## In2ScLa5N2 (I4/mmm, #139)
r²SCAN+SOC results
remark: doubtful: the cell and its end members may not have kept one structure
mixing enthalpy with respect to Pm-3m Sc3InN and Pm-3m La3InN: 42.95 meV per atom